Calculated properties

Task: estimate the MS-PBEl result for TaCoPt2Al4 (P4/mmm) (remark: another spin order may be lower).
Answer: net magnetic moment per f.u. 1.12 μB

Task: estimate the r2SCAN result for NaLiTiF6 (P-31c, No. 163).
Answer: magnetic moment 0.00 μB/formula unit

Q: What does r2SCAN give for La4ZrN5 (C2/m, No. 12)?
A: The net magnetic moment per f.u. is 0.00 μB.

Q: What does HSE06 give for RbTlO2 (R-3m, No. 166)?
A: The net magnetic moment is 0.00 μB per formula unit.

Task: estimate the optB88-vdW result for TaOsAgO6 (P312) (remark: another spin order may be lower).
Answer: magnetic moment per formula unit 1.45 μB

Task: estimate the r2SCAN result for Fe6PdPt3Ni4 (P1, No. 1) (remark: another spin order may be lower).
Answer: total spin moment per formula unit 22.39 μB

Q: What does r2SCAN give for MgSeO3 (R-3, No. 148)?
A: The net moment is 0.00 μB/formula unit.

Q: What does r2SCAN+rVV10 give for FeGa (P4/mmm, No. 123)?
A: The total magnetic moment per formula unit is 0.00 μB.

Q: What does r2SCAN give for Cs2SeS (Imm2, No. 44)?
A: The net magnetic moment is 0.00 μB/formula unit.

Q: What does BEEF-vdW give for scacchite (MnCl2) (remark: in its own antiferromagnetic order)?
A: The total magnetic moment per formula unit is 0.00 μB.

Task: estimate the PBE result for Li6VBr8 (Fm-3m) (remark: another spin order may be lower).
Answer: magnetic moment 3.0 μB per formula unit

Task: estimate the r2SCAN result for VFe4Co (P4/mmm, No. 123).
Answer: total magnetization 10.45 μB per formula unit

Task: estimate the r2SCAN+rVV10 result for Sr2Sn (Pnma).
Answer: total magnetic moment 0.00 μB per formula unit

Task: estimate the PBE result for VAl3O6 (R3, No. 146) (remark: other calculations of this phase find no net moment).
Answer: total magnetization 2.0 μB per formula unit

Task: estimate the r2SCAN+D4 result for epsilon-Bi2O3 (Pccn, No. 56).
Answer: magnetic moment 0.00 μB/formula unit

Q: What does r2SCAN give for NpIr2Ge2 (P2_1/m, No. 11)?
A: The total spin moment is 0.00 μB per formula unit.